compound; symmetry; case; functional; remark; result
CrGeON; P4/nmm; -; r2SCAN+rVV10; -; mean atomic volume 13.0 Å3/atom
Ba₃Sr₃Te₂Se₄; C2, no. 5; -; LAK; -; computed energy band gap 2.35 eV
Ba₆PdPtIn; P312, no. 149; -; r2SCAN; -; Fermi-level DOS including spin-orbit effects 0.62 per eV per atom
Mg5Cd3GaSe9; P1; start: r²SCAN; GW (G₀W₀@r2SCAN); -; computed energy band gap 1.49 eV
SmNi₉In₂; P4/mbm, no. 127; -; r2SCAN; -; "second-order elastic constant C11 259 GPa; second-order elastic constant C12 107 GPa; second-order elastic constant C13 108 GPa; second-order elastic constant C33 228 GPa; second-order elastic constant C44 59.5 GPa; second-order elastic constant C66 86.5 GPa"
Ba3ZrTi2O9; P-3m1; -; r2SCAN; -; "mean Bader charge on barium atoms 1.57 e; mean Bader charge on zirconium atoms 2.61 e; mean Bader charge on titanium atoms 2.34 e; mean Bader charge on oxygen atoms -1.33 e"
NiIrO4; I41md; -; r2SCAN+U; -; "principal component of the electric field gradient at the nickel site 1.01 ×10²¹ V/m²; EFG asymmetry parameter η at the Ni site 0.67; magnitude of e²qQ/h at the Ni site 3.97 MHz; highest-frequency Ni NQR line 2.13 MHz"
NaLiNb₂Te₄; P-3m1, no. 164; -; r2SCAN shifted to the HSE06 gap; -; "computed E_onset − Eg 0.34 eV; direct absorption coefficient at 589 nm 31 per μm; photovoltaic efficiency limit of a 0.5 μm film from direct optical transitions 20.4 %"
AgNbTe₂; Cm, no. 8; -; HSE06; -; computed energy band gap 0.00 eV
SrNi₅Sb₃; Cmcm, no. 63; -; r2SCAN; -; "ε2^inter(3 eV) 6.8; ε2^inter(5 eV) 7.0"
GdMg2; Fd-3m; (110) surface, ending in half a plane of Mg over GdMg; r2SCAN; -; directionally averaged tensile surface stress 0.3 N/m
epsilon-molybdic anhydride; -; lithium interstitial; HSE06; further charges may be stable; "zero-phonon line for hole capture in charge state 0 3.06 eV; reorganisation energy λ for hole capture by a centre of charge 0 0.88 eV; peak emission energy Eem for hole capture at charge 0 (if radiative) 2.18 eV; full width at half maximum of the emission band at 300 K for hole capture at charge 0 0.66 eV"
Y₂LuAlN; P4/mmm, no. 123; -; PBEsol; -; mean atomic volume 20.4 Å3/atom
YMg₄Zn₂; P4₂/mnm, no. 136; -; r2SCAN; -; "CIELAB lightness 87; colour parameter a* 0.00; b* value 7; chroma (C*ab) 7"
molybdenum dinitride (MoN₂); P-6m2, no. 187; (0001)-oriented surface, N termination above Mo, from the bulk band edges; r2SCAN; -; valence band maximum below the vacuum level 6.65 eV
YRhO₃; C2/c, no. 15; -; r2SCAN; -; "electron effective mass for density of states calculations 8.9 m0; effective conduction band density of states (300 K) 6.7e+20 cm⁻³; ΔE to next CB 0.00 eV; effective hole mass 5.2 m0; density-of-states mass md* for holes 8.7 m0; effective density of states in the valence band at 300 K 6.5e+20 cm⁻³"
In₄AlP₄Bi; Imm2, no. 44; -; r2SCAN; without LO-TO splitting; maximum zone-center phonon frequency (no LO-TO splitting) 388 cm^-1
Ti₄FeIr₃; I4/mmm, no. 139; -; r2SCAN; -; "d ln M/d ln V 1.81; bulk modulus of elasticity 217 GPa"
Lu2FeS4; Fd-3m; -; r2SCAN; -; "average Bader volume per Lu atom 13.5 Å3; average Bader volume per Fe atom 14.3 Å3; average Bader volume per S atom 29.0 Å3"
LiBeN; P2₁/c, no. 14; carbon at the nitrogen position, in the growth that favours it most; r2SCAN with HSE06 band edges; -; "formation energy in the 0 charge state with the Fermi level at the valence band maximum 1.88 eV; formation energy in the -1 charge state with the Fermi level at the valence band maximum 3.95 eV"
C₁₀H₄Fe₂O₇S; P-1, no. 2; -; r2SCAN+rVV10; -; "principal component of the electric field gradient at the sulfur site -10.5 ×10²¹ V/m²; EFG asymmetry parameter η at the S site 0.73; magnitude of e²qQ/h at the S site 17.6 MHz; highest-frequency S NQR line 9.56 MHz"
K5Na3Mo4O16; P1; O vacancy, site 1a at 0.76 0.05 0.67, in the growth that favours it most; r2SCAN with HSE06 band edges; further charges may be stable; "formation energy in the +2 charge state with the Fermi level at the valence band maximum -6.08 eV; formation energy in the +1 charge state with the Fermi level at the valence band maximum -2.29 eV; formation energy in the 0 charge state with the Fermi level at the valence band maximum 1.48 eV; formation energy in the -1 charge state with the Fermi level at the valence band maximum 7.03 eV"
SrHg₂F₈; I422, no. 97; -; r2SCAN; -; ΔEf -2.07 eV atom⁻¹
La₄SiSb₂; I-42d, no. 122; -; r2SCAN+rVV10; -; net spin moment with SOC 1.24 μB per formula unit